DFT results

VASP (PBEsol with hybrid band edges) predicts that germanium with gallium and tin concentrations of 10^20.47 and 10^20.7 cm⁻³ respectively, grown at 900 °C under a hydrogen partial pressure of 10^0 bar and post-annealed at 725 °C has a base-10 logarithm of the hole concentration per cm³ of 20.47 and a log₁₀(solubility/cm⁻³) of 20.67.
Our DFT code (r2SCAN) gives 4H-SiC, doped with 10^18.7 cm⁻³ Al, grown at 1500 °C with anion share 1 a base-10 logarithm of the hole concentration per cm³ of 17.99 and a supersaturation of the dopant of -0.820 eV.
VASP (PBEsol) predicts that GaAs grown in a hydrogen ambient (10^−1 bar, 900 °C, anion share 0.5) with Be at a doping level of 10^19.6 cm⁻³ and given a post-growth anneal at 725 °C has a base-10 logarithm of the hole concentration per cm³ of 19.60, a log₁₀(solubility/cm⁻³) of 20.77 and a supersaturation of the dopant of -0.667 eV.
VASP (PBEsol with hybrid band edges) gives WS$_{2}$ grown in a hydrogen ambient (10^−4 bar, 1100 °C, anion share 1) with Ta at a doping level of 10^20.7 cm⁻³ and given a post-growth anneal at 600 °C (remark: hydrogen from H2 or its compound with the anion, whichever gives it the lower chemical potential) a base-10 logarithm of the hole concentration per cm³ of 20.70, an acceptor level above the valence band maximum of 0.203 eV and a supersaturation of the dopant of 0.355 eV.
VASP (PBEsol with hybrid band edges) predicts that Nb-doped WSe$_{2}$ (10^18.3 cm⁻³) grown at 480 °C with an anion share of 0.7 has a base-10 logarithm of the hole concentration per cm³ of 17.62, an acceptor level above the valence band maximum of 0.139 eV and a supersaturation of the dopant of -0.578 eV.
VASP (PBEsol with hybrid band edges) gives CuAlS$_{2}$:Be (N_Be = 10^19.3 cm⁻³, T$_{growth}$ = 925 °C, anion share = 1, Cu share = 1) a base-10 logarithm of the hole concentration per cm³ of 14.80, a common logarithm of the compensating charge per cubic centimetre of 19.22 and a supersaturation of the dopant of -0.258 eV.
VASP (PBEsol) predicts that a solid solution of 40 mol% GaP in GaAs, Be-doped at a level of 10^18.7 cm⁻³, after growth at 600 °C with anion share 0.7 has a base-10 logarithm of the hole concentration per cm³ of 18.70 and a supersaturation of the dopant of -0.554 eV.
HSE (33% exact exchange) defect energies in mass action gives SnSe, doped with 10^18.7 cm⁻³ Na, grown at 425 °C with anion share 1 a base-10 logarithm of the hole concentration per cm³ of 18.88, a common logarithm of the compensating charge per cubic centimetre of 13.64, a log₁₀(solubility/cm⁻³) of 19.35 and a supersaturation of the dopant of -0.153 eV.
VASP (PBEsol with hybrid band edges) gives a solid solution of 30 mol% CuI in CuBr, Li-doped at a level of 10^15 cm⁻³, after growth at 290 °C with anion share 1 a base-10 logarithm of the hole concentration per cm³ of 17.69 and a common logarithm of the compensating charge per cubic centimetre of 18.69.
VASP (PBEsol with hybrid band edges) predicts that CuGaSe$_{2}$:Be (N_Be = 10^18.8 cm⁻³, T$_{growth}$ = 650 °C, anion share = 1, Cu share = 1) has a base-10 logarithm of the hole concentration per cm³ of 17.85, a common logarithm of the compensating charge per cubic centimetre of 19.94 and a supersaturation of the dopant of -0.325 eV.
Our DFT code (r2SCAN) predicts that CuInS$_{2}$ grown in a hydrogen ambient (10^−2 bar, 950 °C, anion share 1, Cu share 1) with Li at a doping level of 10^16 cm⁻³ and given a post-growth anneal at 400 °C (remark: hydrogen from H2 or its compound with the anion, whichever gives it the lower chemical potential) has a base-10 logarithm of the hole concentration per cm³ of 21.02, a common logarithm of the compensating charge per cubic centimetre of 17.91 and a supersaturation of the dopant of -1.71 eV.
VASP (PBEsol with hybrid band edges) gives Zn-doped GaP (10^17.24 cm⁻³) grown at 650 °C with an anion share of 0.5 a base-10 logarithm of the hole concentration per cm³ of 17.20, a common logarithm of the compensating charge per cubic centimetre of 13.5 and a supersaturation of the dopant of -0.537 eV.
VASP (PBEsol with hybrid band edges) predicts that GaSe, doped with 10^18.35 cm⁻³ P, grown at 550 °C with anion share 1 has a base-10 logarithm of the hole concentration per cm³ of 16.12, a common logarithm of the compensating charge per cubic centimetre of 16.9 and a supersaturation of the dopant of 0.590 eV.
VASP (PBEsol with hybrid band edges) predicts that Nb-doped MoSe$_{2}$ (10^16 cm⁻³) grown at 1025 °C with an anion share of 0.6 has a base-10 logarithm of the hole concentration per cm³ of 15.89, an acceptor level above the valence band maximum of 0.147 eV, a log₁₀(solubility/cm⁻³) of 20.69 and a supersaturation of the dopant of -1.80 eV.
Our DFT code (r2SCAN) gives Si co-doped with B (10^18.65 cm⁻³) and Sn (10^19.1 cm⁻³) and grown at 1150 °C a base-10 logarithm of the hole concentration per cm³ of 18.65, a log₁₀(solubility/cm⁻³) of 20.08 and a supersaturation of the dopant of -0.316 eV.
Our DFT code (r2SCAN) gives Be-doped BAs (10^19.7 cm⁻³) grown at 850 °C with an anion share of 0.6 a base-10 logarithm of the hole concentration per cm³ of 19.70, an acceptor level above the valence band maximum of 0.0464 eV and a supersaturation of the dopant of 0.136 eV.
Our DFT code (r2SCAN) predicts that Cd-doped GaAs (10^17.5 cm⁻³) grown at 475 °C with an anion share of 0.7 has a base-10 logarithm of the hole concentration per cm³ of 17.44, an acceptor level above the valence band maximum of 0.0278 eV and a supersaturation of the dopant of -0.445 eV.
VASP (PBEsol) gives Zn-doped GaAs (10^18.4 cm⁻³) grown at 400 °C with an anion share of 0.7 a base-10 logarithm of the hole concentration per cm³ of 18.40, an acceptor level above the valence band maximum of 0.0212 eV, a log₁₀(solubility/cm⁻³) of 20.35 and a supersaturation of the dopant of -0.591 eV.
HSE06 defect energies in mass-action equilibrium predicts that CuAlO$_{2}$ grown in a hydrogen ambient (10^−0.5 bar, 1100 °C, anion share 0.6, Cu share 1) with Mg at a doping level of 10^20.7 cm⁻³ and given a post-growth anneal at 550 °C (remark: hydrogen from H2 or its compound with the anion, whichever gives it the lower chemical potential) has a base-10 logarithm of the hole concentration per cm³ of 18.37 and a common logarithm of the compensating charge per cubic centimetre of 14.9.
VASP (PBEsol with hybrid band edges) predicts that BP with 35% BAs, doped with 10^17.45 cm⁻³ Si, grown at 700 °C with anion share 0 and 10^−1 bar of hydrogen, annealed at 600 °C has a base-10 logarithm of the hole concentration per cm³ of 17.33, an acceptor level above the valence band maximum of 0.0698 eV, a common logarithm of the compensating charge per cubic centimetre of 14.1 and a supersaturation of the dopant of -0.161 eV.
HSE (33% exact exchange) defect energies in mass action gives GaP grown in a hydrogen ambient (10^−2 bar, 700 °C, anion share 0.45) with Be at a doping level of 10^17.05 cm⁻³ and given a post-growth anneal at 500 °C a base-10 logarithm of the hole concentration per cm³ of 17.03 and a supersaturation of the dopant of -0.612 eV.
HSE (33% exact exchange) defect energies in mass action predicts that GaSb with 33% AlSb, doped with 10^19.6 cm⁻³ Ge, grown at 700 °C with anion share 0 has a base-10 logarithm of the hole concentration per cm³ of 19.60, a log₁₀(solubility/cm⁻³) of 20.16 and a supersaturation of the dopant of -0.254 eV.
VASP (PBEsol with hybrid band edges) predicts that Ge, doped with 10^17.2 cm⁻³ Ga, grown at 700 °C has a base-10 logarithm of the hole concentration per cm³ of 17.18 and a log₁₀(solubility/cm⁻³) of 20.49.
VASP (PBEsol with hybrid band edges) gives BP, doped with 10^19.05 cm⁻³ Be, grown at 1100 °C with anion share 1 a base-10 logarithm of the hole concentration per cm³ of 18.82, a common logarithm of the compensating charge per cubic centimetre of 17.06 and a supersaturation of the dopant of 0.404 eV.
VASP (PBEsol with hybrid band edges) gives Be-doped GaSb (10^19.18 cm⁻³) grown at 400 °C with an anion share of 0.65 a base-10 logarithm of the hole concentration per cm³ of 19.18, a common logarithm of the compensating charge per cubic centimetre of 13.55 and a supersaturation of the dopant of -0.0637 eV.
HSE (33% exact exchange) defect energies in mass action predicts that GaAs grown in a hydrogen ambient (10^−1 bar, 580 °C, anion share 0.35) with Mg at a doping level of 10^16.85 cm⁻³ and given a post-growth anneal at 550 °C has a base-10 logarithm of the hole concentration per cm³ of 16.83 and a supersaturation of the dopant of -0.313 eV.
HSE (33% exact exchange) defect energies in mass action gives As-doped CdTe (10^16.8 cm⁻³) grown at 1000 °C with an anion share of 0.27 a base-10 logarithm of the hole concentration per cm³ of 16.79, a log₁₀(solubility/cm⁻³) of 19.34 and a supersaturation of the dopant of -1.12 eV.
VASP (PBEsol with hybrid band edges) gives GaSb, doped with 10^17.9 cm⁻³ Zn, grown at 700 °C with anion share 0.5 a base-10 logarithm of the hole concentration per cm³ of 18.57, an acceptor level above the valence band maximum of 0.0107 eV and a supersaturation of the dopant of -0.890 eV.
VASP (PBEsol with hybrid band edges) predicts that P-doped ZnTe (10^20.3 cm⁻³) grown at 1000 °C with an anion share of 0.4 has a base-10 logarithm of the hole concentration per cm³ of 20.18, a common logarithm of the compensating charge per cubic centimetre of 19.6 and a supersaturation of the dopant of 0.537 eV.
VASP (PBEsol with hybrid band edges) gives Li-doped MgTe (10^18 cm⁻³) grown at 1000 °C with an anion share of 0.4 (remark: an upper limit) a base-10 logarithm of the hole concentration per cm³ of 0.0000.
VASP (PBEsol with hybrid band edges) predicts that a solid solution of 8 mol% MgTe in CdTe, Na-doped at a level of 10^17 cm⁻³, after growth at 600 °C with anion share 0.9 has a base-10 logarithm of the hole concentration per cm³ of 15.84, an acceptor level above the valence band maximum of 0.0633 eV, a log₁₀(solubility/cm⁻³) of 19.60 and a supersaturation of the dopant of -0.382 eV.
VASP (PBEsol) predicts that Cu2O, doped with 10^15 cm⁻³ N, grown at 690 °C with anion share 0.8 has a base-10 logarithm of the hole concentration per cm³ of 20.36.